DFT results

At the HSE06 with independent particles, at long wavelengths level, wurtzite-stannite Cu2CdSiS4 shows a static-limit birefringence Δn(0) at the HSE06 independent-particle level of 0.041 and a static refractive index (HSE06, independent-particle approximation) of 2.40.